{"formula": "MnPaSeS2", "sg": "P2_1/m", "xc": "DFT-r2SCAN", "n-type DOS effective mass [mₑ]": 13, "effective density of states in the conduction band at 300 K [cm⁻³]": 1.1e+21, "energy of the next same-spin conduction band above the lowest conduction band [eV]": 0.00, "effective mass of holes [mₑ]": 2.9, "density of states effective mass of holes [mₑ]": 2.8, "effective valence band density of states (300 K) [cm⁻³]": 1.1e+20}
{"formula": "Cs3Sr2F7", "sg": "I4/mmm", "xc": "DFT-r2SCAN", "n-type DOS effective mass [mₑ]": 0.51, "effective density of states in the conduction band at 300 K [cm⁻³]": 9.2e+18, "spacing of the two lowest CBs [eV]": 0.83, "density of states effective mass of holes [mₑ]": 40, "effective valence band density of states (300 K) [cm⁻³]": 6.5e+21, "splitting of the top two valence bands [eV]": 0.05}
{"formula": "Ga4As3P", "sg": "P-43m", "xc": "DFT-r2SCAN", "n-type DOS effective mass [mₑ]": 0.075, "effective density of states in the conduction band at 300 K [cm⁻³]": 5.2e+17, "spacing of the two lowest CBs [eV]": 0.29, "effective mass of holes [mₑ]": 0.38, "density of states effective mass of holes [mₑ]": 1.3, "effective valence band density of states (300 K) [cm⁻³]": 3.6e+19}
{"formula": "Fr2KMoCl6", "sg": "Fm-3m", "xc": "r²SCAN+U+rVV10", "n-type DOS effective mass [mₑ]": 1.8, "effective density of states in the conduction band at 300 K [cm⁻³]": 6.2e+19, "energy of the next same-spin conduction band above the lowest conduction band [eV]": 0.09, "effective mass of holes [mₑ]": 4.4, "density of states effective mass of holes [mₑ]": 4.8, "effective valence band density of states (300 K) [cm⁻³]": 2.7e+20}
{"formula": "Ag3ReCl7", "sg": "Cm", "xc": "r²SCAN+rVV10", "n-type DOS effective mass [mₑ]": 3.0, "effective density of states in the conduction band at 300 K [cm⁻³]": 1.3e+20, "energy of the next same-spin conduction band above the lowest conduction band [eV]": 0.07, "effective mass of holes [mₑ]": 4.2, "density of states effective mass of holes [mₑ]": 6.0, "effective valence band density of states (300 K) [cm⁻³]": 3.7e+20}
{"formula": "C10H9NO6", "sg": "P-1", "xc": "r²SCAN+rVV10", "n-type DOS effective mass [mₑ]": 11, "effective density of states in the conduction band at 300 K [cm⁻³]": 9.7e+20, "spacing of the two lowest CBs [eV]": 0.00, "effective mass of holes [mₑ]": 7.6, "density of states effective mass of holes [mₑ]": 13, "effective valence band density of states (300 K) [cm⁻³]": 1.2e+21}
{"formula": "Sr2Fe3O3S2", "sg": "Pbam", "xc": "DFT-r2SCAN", "n-type DOS effective mass [mₑ]": 9.4, "effective density of states in the conduction band at 300 K [cm⁻³]": 7.2e+20, "energy of the next same-spin conduction band above the lowest conduction band [eV]": 0.00, "effective mass of holes [mₑ]": 22, "density of states effective mass of holes [mₑ]": 13, "effective valence band density of states (300 K) [cm⁻³]": 1.1e+21}
{"formula": "CsPaSe3", "sg": "Pm-3m", "xc": "r²SCAN+rVV10", "n-type DOS effective mass [mₑ]": 13, "effective density of states in the conduction band at 300 K [cm⁻³]": 1.2e+21, "spacing of the two lowest CBs [eV]": 0.00, "effective mass of holes [mₑ]": 0.51, "density of states effective mass of holes [mₑ]": 2.5, "effective valence band density of states (300 K) [cm⁻³]": 1e+20}